[r²SCAN+D3(BJ)-ATM] zinc tantalum vanadium oxide (Zn₆TaV₃O₁₆) (space group Cm): unit cell volume (Z = 2) = 585.2 Å³